formula  space group  case  method  theoretical E_gap [eV]
ordered Sc0.5Al0.5N  R-3m  on the lattice of InAlN2  BLYP  1.15